We ran r2SCAN+rVV10 on CuInS2 (101) with a CsICl2 (01-12) overlayer and found that its ideal work of separation (W_sep) is 0.430 J/m^2, its shortest interatomic distance across the interface is 2.61 angstrom and its interfacial dipole is -0.953 eV.